With HSE, we obtain for BaSrPBr (space group R3m) a volume of the unit cell (hexagonal axes) of 417.6 Å³ and a number of atoms in the cell of 12.
With r2SCAN+rVV10, we obtain for BaTm2Te4 (space group Pnma) a volume of the unit cell (Z = 4) of 959.3 Å³.
With MACE-MPA-0 (machine-learned potential), we obtain for TaMoN2 (space group Pmm2) a volume of the unit cell of 41.92 Å³ and a number of formula units Z of 1.
Calculations on PdPt3Si4 (space group Pm) with MACE-MPA-0 (machine-learned potential) yield a volume of the unit cell (8 atoms) of 120.7 Å³.
Calculations on CdZnS2 (space group P3m1) with PBE+D3(BJ) yield a volume of the unit cell (8 atoms) of 178.4 Å³.
With SevenNet-l3i5 (machine-learned potential), we obtain for Ti2Ni3 (space group C2/m) a volume of the unit cell (Z = 2) of 128.3 Å³ and a volume per atom of 12.83 Å³.
Calculations on HfWMn4 (space group F-43m) with GGA-PBEsol yield a volume of the unit cell (24 atoms) of 307.4 Å³ and a volume per atom of 12.81 Å³.
With GGA-PBEsol, we obtain for MnCoNi2 (space group Pmmm) (remark: not the ground state) a volume of the unit cell (Z = 1) of 43.18 Å³.
Calculations on MgFe6P4 (space group P-6m2) with GGA-PBE yield a volume of the unit cell (Z = 1) of 125.5 Å³ and a volume per atom of 11.41 Å³.
With r²SCAN, we obtain for half-Heusler ZrPtPb a volume of the unit cell (12 atoms) of 270.1 Å³.
Calculations on NiPtCuAl (space group F-43m) with EAM (force field) yield a volume of the unit cell (16 atoms) of 202.8 Å³.
Calculations on PdCu3 (space group Pmmm) with EAM (force field) yield a volume of the unit cell (4 atoms) of 50.88 Å³ and a volume per atom of 12.72 Å³.
With GGA-PBEsol, we obtain for ScAlO3 (space group R3c) a volume of the unit cell (hexagonal axes, Z = 6) of 292.8 Å³.
Calculations on stishovite (SiO2) (space group P42/mnm) with r²SCAN yield a volume of the unit cell of 46.74 Å³, a number of formula units Z of 2 and a volume per atom of 7.790 Å³.
Calculations on Fe2As2O7 (space group C2/m) with HSE (remark: doubtful: it relaxed to a cell whose proportions differ from the given one's by over 8%) yield a volume of the unit cell (Z = 2) of 269.0 Å³.
With r²SCAN, we obtain for ZrTl6 (space group Fm-3m) a volume of the unit cell (Z = 4) of 788.6 Å³ and a volume per atom of 28.16 Å³.